First-principles data

Calculations on Zn5Rh8B4 (space group Cmmm, no. 65) with r2SCAN meta-GGA yield an interband contribution to ε_2 at 0.5 eV of 48, an interband contribution to ε_2 at 0.75 eV of 30, an interband contribution to ε_2 at 1 eV of 24, an interband contribution to ε_2 at 1.25 eV of 22, an interband contribution to ε_2 at 1.5 eV of 21 and an interband contribution to ε_2 at 2 eV of 18.
Calculations on Ca2Au3Sn5 (space group Cmc21) with r2SCAN meta-GGA yield a plasma frequency ω_p of 2.96 eV, a Fermi velocity v_F (rms) of 4.84 ×10⁵ m/s, an electrical resistivity times electron MFP of 29.0 ×10⁻¹⁶ Ω m², a plasma frequency along the direction where it is lowest of 2.21 eV, a maximum Drude plasma frequency of 3.36 eV and a ρλ product along the best axis of 23.2 ×10⁻¹⁶ Ω m².
With r2SCAN meta-GGA, we obtain for GaIn3Pt2Sc2 (space group Cm, no. 8) an electronic density of states at the Fermi level N(E_F) of 0.38 per eV per atom.
Calculations on SrSeHBr (space group C2/m, no. 12) with r²SCAN+rVV10 shifted to the HSE06 gap yield a direct absorption onset at α = 1 μm⁻¹ of 4.50 eV, a calculated absorption onset energy minus bandgap of 0.20 eV, a direct absorption onset at α = 10 μm⁻¹ of 5.07 eV, a linear absorption coefficient (direct transitions, 589 nm) of 0.00 per μm and an ideal PCE at 0.5 μm absorber thickness (direct transitions only) of 0.0 %.
With r2SCAN meta-GGA, we obtain for SrZr4(AsO4)6 (space group R-3) a high-frequency edge of the phonon DOS of 1024 1/cm, a highest zone-center longitudinal optical phonon frequency of 1024 1/cm, a ⟨ω_ph⟩ of 398 1/cm, a Debye temperature from the first moment of the phonon density of states of 763 K, a maximum phonon gap width Δω_max of 281 1/cm and an E_ZPE of 74.0 meV per atom.
Calculations on NiTa2B3 (space group Fmmm, no. 69) with r2SCAN meta-GGA yield a plasma frequency ω_p of 3.25 eV, a Fermi velocity v_F (rms) of 5.21 ×10⁵ m/s, an electrical resistivity times electron MFP of 25.3 ×10⁻¹⁶ Ω m², a plasma frequency along the direction where it is lowest of 2.94 eV, a maximum Drude plasma frequency of 3.63 eV and a ρλ product along the best axis of 21.3 ×10⁻¹⁶ Ω m².
Calculations on MnNi2Se4 (space group C2/m, no. 12) with r2SCAN meta-GGA yield a nickel electric field gradient (V_zz) of -1.34 ×10²¹ V/m², an asymmetry parameter η of the Ni EFG tensor of 0.28, a magnitude of C_Q(Ni) of 5.23 MHz, a highest pure quadrupole resonance frequency of nickel of 2.65 MHz, a manganese electric field gradient (V_zz) of -1.27 ×10²¹ V/m² and an asymmetry parameter η of the Mn EFG tensor of 0.22.
With r2SCAN meta-GGA, we obtain for WScMg2S6 (space group R3, no. 146) a formation energy per atom of -1.28 eV/atom.
With r2SCAN meta-GGA, we obtain for NpO5I (space group Pna21, no. 33) a formation energy per atom of -1.81 eV/atom.
Calculations on AlSc5YN7 (space group Cm, no. 8) with HISS yield a calculated max. energy gap near E_F of 1.753 eV and a calculated occupied-unoccupied gap of 1.753 eV.
Calculations on CaPd4P2 (space group Cmmm) with r2SCAN meta-GGA yield an interband contribution to ε_2 at 0.5 eV of 69, an interband contribution to ε_2 at 0.75 eV of 66, an interband contribution to ε_2 at 1 eV of 41, an interband contribution to ε_2 at 1.25 eV of 29, an interband contribution to ε_2 at 1.5 eV of 21 and an interband contribution to ε_2 at 2 eV of 15.
Calculations on C26H16N4O4 (space group P-1, no. 2) with r²SCAN+rVV10 yield an a-axis electron effective mass of 1.0 mₑ, an electron effective mass at 7° from the b axis of 13 mₑ and an electron effective mass along a direction 6° from the reciprocal axis c* of 50 mₑ.
With r²SCAN+rVV10, we obtain for YCaTeSe (space group R3m, no. 160) a PDOS(E_F) of calcium 3d orbitals per eV per atom of Ca of 0.32, a PDOS(E_F) of yttrium 4d orbitals per eV per atom of Y of 1.03, a PDOS(E_F) of tellurium 5s orbitals per eV per atom of Te of 0.004, a PDOS(E_F) of tellurium 5p orbitals per eV per atom of Te of 0.072 and a PDOS(E_F) of selenium 4p orbitals per eV per atom of Se of 0.058.
Calculations on La4Ru4Si3Ge (space group I4mm) (at 1 GPa) with r2SCAN meta-GGA yield a minimum optical phonon frequency ω_min at the Γ point (imaginary modes negative) of 84.88 1/cm.
Calculations on C substituting for P (C_P) in CaSr2P2 (space group Ibam, no. 72) (in the growth that favours it most) with r²SCAN+rVV10 with HSE06 band edges yield a formation energy E_f of the defect with charge +3 for a Fermi level at the top of the valence band of 1.84 eV, a formation energy E_f of the defect with charge +2 for a Fermi level at the top of the valence band of 1.83 eV, a formation energy E_f of the defect with charge +1 for a Fermi level at the top of the valence band of 2.39 eV, a formation energy E_f of the defect with charge 0 for a Fermi level at the top of the valence band of 2.57 eV and a formation energy E_f of the defect with charge -1 for a Fermi level at the top of the valence band of 3.59 eV.
With r²SCAN+rVV10, we obtain for C16H12Mn3N2O16 (space group P-1, no. 2) a T_N of 13 K, a mean-field estimate of the ordering temperature of 23 K, a T_CW of -26 K, a magnon bandwidth W of 2.8 meV, a spin-wave velocity along the fastest direction of 1.4 km s⁻¹ and a spin-wave velocity along the slowest direction of 0.46 km s⁻¹.